{"formula": "Ge3 In1 Pr4", "sg": "Pmm2", "xc": "r2SCAN meta-GGA", "cell volume (8 atoms) [Å³]": 217.8, "volume per atom [Å³]": 27.22}
{"formula": "Lu1 Pt7", "sg": "Fm-3m", "xc": "PET-OMAD-S (machine-learned potential)", "cell volume (32 atoms) [Å³]": 501.2}
{"formula": "Li4Ag", "sg": "I4/m", "xc": "SevenNet-l3i5 (machine-learned potential)", "cell volume (Z = 2) [Å³]": 173.0}
{"formula": "Co1 Mg2 Mn1 N2 Ni4", "sg": "I4/mmm", "xc": "r2SCAN meta-GGA", "remark": "not the ground state", "cell volume [Å³]": 223.4, "number of atoms in the cell": 20}
{"formula": "Ba1 Ge1 Ni1", "sg": "Pnma", "xc": "r2SCAN meta-GGA", "cell volume (Z = 4) [Å³]": 315.4}
{"formula": "Ir1 Na1 Te2", "sg": "P-3m1", "xc": "HSE06 hybrid DFT", "cell volume [Å³]": 100.5, "number of atoms in the cell": 4, "volume per atom [Å³]": 25.13}
{"formula": "chalcopyrite copper indium selenide", "xc": "r2SCAN meta-GGA", "cell volume [Å³]": 393.2, "number of formula units Z": 4}
{"formula": "Al4 As2 P1 Sb1", "sg": "Cm", "xc": "r2SCAN meta-GGA", "cell volume [Å³]": 380.4, "number of atoms in the cell": 16, "volume per atom [Å³]": 23.78}
{"formula": "Te2O5 (tellurium pentoxide)", "sg": "P21", "xc": "r2SCAN meta-GGA", "cell volume [Å³]": 199.5, "number of formula units Z": 2}
{"formula": "P2 S6 Si3", "sg": "I-43m", "xc": "r²SCANh", "cell volume [Å³]": 1014, "number of formula units Z": 4}
{"formula": "Bi12RhTa2ReO28", "sg": "P1", "xc": "HSE06 hybrid DFT", "cell volume [Å³]": 656.9, "number of formula units Z": 1}
{"formula": "MgLaCu2", "sg": "R-3m", "xc": "MACE-MPA-0 (machine-learned potential)", "cell volume (hexagonal axes) [Å³]": 256.3, "number of formula units Z": 3, "volume per atom [Å³]": 21.36}
{"formula": "Al1 Ba3 Ga2 Ir3 Sr3", "sg": "Cm", "xc": "PET-OMat-S (machine-learned potential)", "cell volume (24 atoms) [Å³]": 834.8}
{"formula": "SrPt3P", "sg": "P4/nmm", "xc": "r2SCAN meta-GGA", "cell volume [Å³]": 184.3, "number of formula units Z": 2, "volume per atom [Å³]": 18.43}
{"formula": "Br6 Mg1 Ra1 Rb2", "sg": "Fm-3m", "xc": "r²SCAN+rVV10", "cell volume (Z = 4) [Å³]": 1558}
{"formula": "C1 In2 La6", "sg": "Fm-3m", "xc": "MACE-MPA-0 (machine-learned potential)", "cell volume [Å³]": 1089, "number of atoms in the cell": 36}
{"formula": "Ni2AuIn4", "sg": "R-3m", "xc": "vdW-DF3-opt2", "cell volume (hexagonal axes, 21 atoms) [Å³]": 415.6, "volume per atom [Å³]": 19.79}
{"formula": "Hg4TeSeS2", "sg": "Cm", "xc": "SevenNet-l3i5 (machine-learned potential)", "cell volume [Å³]": 484.5, "number of atoms in the cell": 16}
{"formula": "Ag4 Al5 Zn2", "sg": "C2/m", "xc": "r2SCAN meta-GGA", "cell volume [Å³]": 363.0, "number of formula units Z": 2}
{"formula": "Zr2Ge3", "sg": "C2/c", "xc": "r2SCAN meta-GGA", "cell volume [Å³]": 372.4, "number of formula units Z": 4}
{"formula": "CsVF6 (cesium hexafluorovanadate(V))", "sg": "R-3m", "xc": "r²SCAN+rVV10", "cell volume (hexagonal axes, Z = 3) [Å³]": 404.6}
{"formula": "Cd2 La3 Sn4", "sg": "C2/m", "xc": "r²SCAN+rVV10", "cell volume [Å³]": 516.0, "number of atoms in the cell": 18, "volume per atom [Å³]": 28.66}
{"formula": "I1 Nb1 O2", "sg": "Pnma", "xc": "r²SCAN+rVV10", "cell volume [Å³]": 308.4, "number of atoms in the cell": 16, "volume per atom [Å³]": 19.27}
{"formula": "SrY2O4 (strontium yttrate)", "sg": "Fd-3m", "xc": "SevenNet-l3i5 (machine-learned potential)", "cell volume [Å³]": 958.8, "number of formula units Z": 8}